DFT results

1. F8Hg2Pu in C2, monoclinic: r2SCAN shifted to the HSE06 gap zero-frequency electronic refractive index 1.68, electronic contribution to the dielectric constant 2.83, index of refraction n for 589 nm light 1.71, zero-frequency electronic birefringence Δn(0) 0.028, double refraction for 589 nm light 0.031, Abbe number V_d 36
2. C9H27Si3Sn in R32, rhombohedral: r2SCAN+rVV10 shifted to the HSE06 gap zero-frequency electronic refractive index 1.66, electronic contribution to the dielectric constant 2.75, index of refraction n for 589 nm light 1.70, zero-frequency electronic birefringence Δn(0) 0.026, double refraction for 589 nm light 0.036, Abbe number V_d 23
3. SnCl4 in P21/c: r2SCAN+rVV10 shifted to the HSE06 gap zero-frequency electronic refractive index 1.75, electronic contribution to the dielectric constant 3.07, index of refraction n for 589 nm light 1.79, zero-frequency electronic birefringence Δn(0) 0.006, double refraction for 589 nm light 0.007, Abbe number V_d 32
4. gallium niobate in C2/m, monoclinic: r2SCAN shifted to the HSE06 gap zero-frequency electronic refractive index 2.01, electronic contribution to the dielectric constant 4.05, index of refraction n for 589 nm light 2.06, zero-frequency electronic birefringence Δn(0) 0.069, double refraction for 589 nm light 0.074, Abbe number V_d 33
5. C13H22O5 in P-1, triclinic: r2SCAN+rVV10 shifted to the HSE06 gap zero-frequency electronic refractive index 1.59, electronic contribution to the dielectric constant 2.52, index of refraction n for 589 nm light 1.60, zero-frequency electronic birefringence Δn(0) 0.041, double refraction for 589 nm light 0.043, Abbe number V_d 72
6. lanthanum dioxymonocyanamide in P63/mmc, hexagonal: r2SCAN shifted to the HSE06 gap zero-frequency electronic refractive index 1.96, electronic contribution to the dielectric constant 3.85, index of refraction n for 589 nm light 2.00, zero-frequency electronic birefringence Δn(0) 0.298, double refraction for 589 nm light 0.328, Abbe number V_d 33
7. B2C2Mg in Cmce, orthorhombic: r2SCAN shifted to the HSE06 gap zero-frequency electronic refractive index 2.77, electronic contribution to the dielectric constant 7.66, index of refraction n for 589 nm light 3.35, zero-frequency electronic birefringence Δn(0) 0.574, double refraction for 589 nm light 0.946, direct-transition absorption onset at α = 1 × 10⁴ cm⁻¹ 2.21 eV
8. BaEr2NiO5 in Immm: r2SCAN+U shifted to the HSE06 gap zero-frequency electronic refractive index 2.01, electronic contribution to the dielectric constant 4.06, index of refraction n for 589 nm light 2.05, zero-frequency electronic birefringence Δn(0) 0.031, double refraction for 589 nm light 0.035, Abbe number V_d 37